First-principles data

When GaMg3Zn (C2/m) is calculated with r2SCAN, the EFG Vzz (Zn) is 2.07 ×10²¹ V/m², the (Vxx − Vyy)/Vzz at the Zn site is 0.79, the unsigned quadrupole coupling constant (QCC) of Zn is 6.11 MHz, the highest nuclear quadrupole resonance frequency of zinc is 1.67 MHz, the EFG Vzz (Ga) is -2.89 ×10²¹ V/m² and the (Vxx − Vyy)/Vzz at the Ga site is 0.67. When GePdSc (P-62m) is calculated with r2SCAN, the ρ(300 K) is 49.4 μΩ-cm. We ran HSE12s+SOC on AlGa3N3Sb (Cm) (remark: doubtful) and found that its computed energy gap is 0.28 eV. We ran r²SCAN+rVV10 on ordered BaTe0.5Se0.375S0.125 (R-3m) (temperature: 300 K) and found that its 50% quantile of the κL-weighted phonon frequency distribution for a 100 nm grain size is 47 cm-1 and its 90% quantile of the κL-weighted phonon frequency distribution for a 100 nm grain size is 86 cm-1. We ran optB86b-vdW on BiCu (Pmma) and found that its crystallographic density Dx is 10.41 g/cm^3 and its electronic density of states at the Fermi level N(EF) is 0.34 per eV per atom. We ran PET-OMat-S (machine-learned potential) on Be4CdTe5 (I-4m2) (uniaxial [001] strain of -1.6%) and found that its cell volume per atom is 25.0 Å^3/atom. We ran r²SCAN+rVV10 on C5H9NO3S (P-1) and found that its E_hull is 286 meV/atom, its energy of cohesion is 4.31 eV atom⁻¹ and its crystallographic density Dx is 1.53 g/cm^3. We ran r²SCAN+rVV10 on Cs2Ge3I8 (C2/m) and found that its heat of formation is -0.72 eV atom⁻¹.